DFT results

Formula	Symmetry	Method	Depth of the self-trapped electron's level [eV]	Electron self-trapping energy [eV]
Ba5Nb2O9(O2)	C2/c	r²SCAN	1.80	0.74